First-principles data

formula  symmetry  experiment  theory  remark  K/G  longitudinal wave speed c_L [km s⁻¹]  transverse sound velocity [km s⁻¹]  average acoustic velocity [km s⁻¹]  Debye temperature T_D [K]  theoretical minimum κ_L [W/m·K]
orthorhombic Y7Au2S2  #44  -  r2SCAN  metallic, and in good metals electrons carry most of the heat  1.95  4.18  2.31  2.57  261  0.57
tetragonal GeO2 (germanium dioxide)  #122  GeO2 (rutile, P42/mnm): longitudinal speed of sound = 8.56 km/s (298 K), transverse speed of sound = 4.85 km/s (polycrystal); GeO2 (tetragonal, P42/mnm): Debye temperature = 870 K  r2SCAN  -  1.48  3.85  2.30  2.54  300  0.74
Ca2CeThP4  P2/m  -  r2SCAN+rVV10  -  1.60  5.30  3.09  3.43  349  0.75
trigonal YAlWO6  #163  -  r2SCAN  -  2.11  6.69  3.61  4.03  527  1.5
triclinic C11H9ClN2O2  #2  -  r2SCAN+rVV10  -  2.38  3.60  1.87  2.09  288  0.87
tetragonal SrCu2S2  #139  -  r2SCAN  -  2.70  4.71  2.34  2.63  300  0.77
Ag2HgSiTe2Se2  C2  -  r2SCAN+rVV10  -  2.90  2.80  1.36  1.53  151  0.34
orthorhombic Nb2SiS10  #18  -  r2SCAN+rVV10  -  1.56  3.42  2.01  2.23  228  0.49
VRu5Ga4  P4/mmm  -  r2SCAN  metallic, and in good metals electrons carry most of the heat  2.14  6.11  3.28  3.66  458  1.2
monoclinic Sr2LaIrO6  #12  -  r2SCAN  -  4.18  5.09  2.17  2.45  297  0.87
hexagonal ZrPd2Zn3  #191  -  r2SCAN  metallic, and in good metals electrons carry most of the heat  2.59  4.99  2.52  2.82  335  0.88
rhombohedral Sc4CoNi2Pd  #166  -  r2SCAN  metallic, and in good metals electrons carry most of the heat  2.12  5.53  2.97  3.32  390  1.0
V4O5F7  P1  -  r2SCAN+U  -  0.70  5.25  3.69  4.00  514  1.3
NbV3Ga2C2  P3m1  -  r2SCAN  metallic, and in good metals electrons carry most of the heat  1.51  7.17  4.25  4.71  604  1.6
orthorhombic La3Pd3Pt  #44  -  r2SCAN  metallic, and in good metals electrons carry most of the heat  4.32  3.40  1.43  1.62  166  0.41
tetragonal La2Ir4ZnAs3  #115  -  r2SCAN  metallic, and in good metals electrons carry most of the heat  2.63  4.52  2.27  2.55  287  0.72
tetragonal LaCu2InSi  #129  -  r2SCAN  metallic, and in good metals electrons carry most of the heat  1.69  4.89  2.81  3.12  348  0.82
trigonal HfNiAuAl  #164  -  r2SCAN  metallic, and in good metals electrons carry most of the heat  2.15  4.69  2.51  2.81  330  0.84
TiVO3  R-3  -  r2SCAN+U  -  2.13  8.15  4.38  4.89  665  2.0
triclinic Mn3Cr3Nb2O16  #1  -  r2SCAN+U  -  1.92  6.86  3.80  4.24  565  1.6
trigonal Fe5Sn  #164  -  r2SCAN  metallic, and in good metals electrons carry most of the heat  2.67  5.14  2.57  2.88  363  1.0
rhombohedral Ti5Zn2C3  #166  -  r2SCAN  metallic, and in good metals electrons carry most of the heat  1.58  7.19  4.21  4.67  591  1.6
π-tin monosulfide  -  SnS (Pnma): longitudinal speed of sound = 3715 m/s (ultrasonic pulse echo), transverse speed of sound = 1701 m/s (ultrasonic pulse echo), Debye temperature = 198 K (from elastic constants, ultrasonic pulse echo)  r2SCAN+rVV10  -  1.57  3.16  1.85  2.06  209  0.45
Ba8IrAg2Au  P2/m  -  r2SCAN  metallic, and in good metals electrons carry most of the heat  2.29  2.29  1.20  1.34  110  0.20
inverse perovskite Ba3PbO  -  -  r2SCAN+rVV10  metallic, and in good metals electrons carry most of the heat  1.44  3.48  2.09  2.31  216  0.42
tetragonal Zr5Si2Bi  #140  -  r2SCAN  metallic, and in good metals electrons carry most of the heat  1.71  5.46  3.13  3.48  378  0.87
cubic Mg6AlO8  #225  -  r2SCAN  metallic, and in good metals electrons carry most of the heat  1.68  8.87  5.11  5.67  791  2.3
orthorhombic W6MoCr  #65  -  r2SCAN  metallic, and in good metals electrons carry most of the heat  1.99  5.44  2.98  3.33  398  1.0
hexagonal NdCdGa  #189  -  r2SCAN  metallic, and in good metals electrons carry most of the heat  1.50  4.11  2.44  2.70  280  0.61
cubic Ba2ScTeO6  #225  -  r2SCAN  metallic, and in good metals electrons carry most of the heat  1.61  6.46  3.77  4.18  511  1.3
Co5SiB2  I4/mcm  -  r2SCAN  metallic, and in good metals electrons carry most of the heat  2.40  7.03  3.64  4.07  578  1.8
monoclinic BaPd(SO4)2  #12  -  r2SCAN  -  2.34  3.61  1.88  2.11  250  0.65